Task: estimate the r²SCAN result for Sc8HfZr2 [C2/m].
Answer: net moment 0.0 μB per atom

Q: What does r²SCAN+rVV10 give for Au2Tl2I3Br5 [P1] (+3% biaxial strain in the (001) plane)?
A: The lowest optical phonon at the zone centre (negative if imaginary) is 22.54 cm⁻¹.

Task: estimate the r²SCAN shifted to the HSE06 gap result for In3BiNa4S8 [R-3m].
Answer: refractive index at 589 nm (across c) 2.72 and refractive index at 589 nm (along c) 2.52

Q: What does PET-OMAD-S (machine-learned potential) give for PdAl4Si [R-3m]?
A: The volume is 17 Å³ per atom.

Q: What does PBEsol on HSE06 bands + SOC give for ordered Sc0.25Al0.75N [Amm2] (-0.8% uniaxial strain along [010])?
A: The electron mobility at 300 K (mean over directions) is 388.2 cm²/(V s), the electron mobility at 300 K (along the stress) is 458.2 cm²/(V s) and the electron mobility at 300 K (across the stress, on average) is 353.2 cm²/(V s).

Q: What does r²SCAN give for NiY8Se4S3 [R-3m]?
A: The bulk modulus is 79 GPa.

Task: estimate the r²SCAN result for AgGeF5 [C2/c].
Answer: mean Bader basin volume (Ag) 19.5 Å³, mean Bader basin volume (Ge) 5.5 Å³ and mean Bader basin volume (F) 13.8 Å³

Task: estimate the r²SCAN + SOC result for conduction electrons in SnAuLa3S7 [P63].
Answer: highest power factor over relaxation time (300 K) 16 ×10¹⁰ W/(m K² s), highest power factor over relaxation time (600 K) 22 ×10¹⁰ W/(m K² s) and highest power factor over relaxation time (900 K) 23 ×10¹⁰ W/(m K² s)

Task: estimate the r²SCAN+rVV10 result for EuGa2I6 [R3].
Answer: mean electron mass 1.30 electron masses

Q: What does r²SCAN+rVV10 give for RaGeS3 [P21/c]?
A: The net moment is 0.0 μB per atom.

Task: estimate the GGA-PBEsol result for HfTe [P-6m2].
Answer: volume 23 Å³ per atom

Q: What does HSE give for Ir2YGeP [I4mm]?
A: The calculated band gap is 0.0 eV.

Task: estimate the r²SCAN result for InMo2Ti [P42/mmc].
Answer: density 8.72 g/cm³, energy above competing phases 203 meV/atom, cohesive energy 4.57 eV/atom and states at Fermi level 0.90 per eV per atom

Task: estimate the r²SCAN+U result for SnNiLiO4 [Imma].
Answer: hole mass (along c) 1.4 m_e, hole mass (along b) 2.9 m_e and hole mass (along a) 3.0 m_e

Task: estimate the r²SCAN result for Ni2FeCr [I4/mmm].
Answer: largest spin moment within a sphere 3.01 μB

Q: What does r²SCAN give for the (10-12) facet of Ta2ZrB6 [P6/mmm]?
A: The work function is 4.1 eV.

Q: What does r²SCAN+rVV10 give for PdSeO3 [P21/m]?
A: The vibrational free energy (50 K) is 68 meV/atom, the vibrational free energy (100 K) is 66 meV/atom, the vibrational free energy (200 K) is 55 meV/atom, the vibrational free energy (298 K) is 38 meV/atom, the vibrational free energy (600 K) is -53 meV/atom and the vibrational free energy (1000 K) is -227 meV/atom.

Q: What does r²SCAN+rVV10 give for the (100) surface of In4AsP3 [P-43m] (ending in half a plane of P over 2 In, from the bulk band edges)?
A: The surface electron affinity is 4.6 eV.

Q: What does r²SCAN give for MgZr3N [Pmmm]?
A: The energy of formation is -0.8 eV per atom.

Q: What does GW (G₀W₀@r²SCAN) give for CoVGe [F-43m]?
A: The calculated widest gap near the Fermi level is 0.800 eV and the calculated gap between filled and empty levels is 0.800 eV.

Q: What does r²SCAN give for AuTaTi2C [P4/mmm]?
A: The absorption of a small sphere in water (400 to 700 nm) is 13 μm²/μm³ and the absorption of a small sphere in water (700 to 1350 nm) is 4.4 μm²/μm³.

Task: estimate the r²SCAN result for Sc3Si2 [P4/mbm].
Answer: calculated band gap 0.0 eV

Task: estimate the PBEsol + SOC result for Zr2Hf2C3 [C2/m].
Answer: resistivity at 300 K 22 μΩ cm

Q: What does r²SCAN give for NiLa2N2 [I4/mmm]?
A: The shear modulus is 54.3 GPa, the Young's modulus is 141 GPa, the Poisson ratio is 0.30, the density is 7.11 g/cm³, the hydrostatic bulk modulus is 118 GPa and the universal anisotropy index is 0.72.

Q: What does r²SCAN+U give for TiPbF5 [C2/c]?
A: The volume is 17 Å³ per atom.

Q: What does HSE give for FrPuO4 [P4/mmm]?
A: The calculated band gap is 2.3 eV.

Task: estimate the r²SCAN result for RuCo3Y2 [R-3m].
Answer: field gradient Vzz (Y) 1.91 ×10²¹ V/m², field gradient's asymmetry (Y) 0.00, field gradient Vzz (Co) -2.92 ×10²¹ V/m², field gradient's asymmetry (Co) 0.89, quadrupole coupling size (Co) 29.6 MHz and highest NQR line (Co) 5.81 MHz

Task: estimate the HSE result for Sr5As2P6 [C2/m].
Answer: calculated band gap 1.7 eV

Task: estimate the r²SCAN shifted to the HSE06 gap result for YPm2Li3S6 [C2/m].
Answer: refractive index at long wavelengths 2.33, electronic permittivity 5.45, refractive index at 589 nm 2.46, birefringence at long wavelengths 0.096, birefringence at 589 nm 0.116 and Abbe number 14

Task: estimate the HSE result for CuAg3S2 [P1].
Answer: calculated least direct gap 2.03 eV and calculated band gap with spin-orbit coupling 1.47 eV
In the lab, CuAg3S2 (jalpaite, I41/amd) shows a band gap of 1.05 eV (298 K, direct) and an optical gap of 1.05 eV (optical reflectance).

Q: What does HSE06+D3(BJ) give for a substitutional Pd impurity at the Pt site (Pd_Pt) in 1T-PtS2 (1 in 9) (remark: doubtful: it relaxed to a cell whose proportions differ from the given one's by over 8%)?
A: The calculated widest gap near the Fermi level is 0.368 eV and the calculated gap between filled and empty levels is 0.368 eV.
Measurements on undoped PtS2 (P-3m1) find a band gap of 0.95 eV (layer-type structure).

Q: What does optB88-vdW give for WSTe [P63mc]?
A: The shear modulus (Hill average) is 34.41 GPa, the Young's modulus (Hill average) is 84.04 GPa, the elastic constant C11 is 177.1 GPa, the elastic constant C12 is 39.68 GPa and the elastic constant C13 is 12.04 GPa.